First-principles data

Within hybrid DFT (HSE06), Ba₂GeS₃F₂ (Pnma) is found to have an ε∞ of 3.84, a refractive index of 1.96, a birefringence of 0.123, a normal-incidence reflectivity from ε∞ of 0.105 and an electronic part of the polarisability (αel) of 21.4 Å³ per formula unit.
Within hybrid DFT (HSE06), Na2W2O7 (Cmce) is found to have an ε∞ of 2.91.